First-principles data

Compound, Symmetry, Theory, Remark, Volume per atom [Å^3/atom]
MnAl6Pb2, P-62m, MACE-MPA-0 (machine-learned potential), doubtful: it relaxed to a cell whose proportions differ from the given one's by over 8%, 20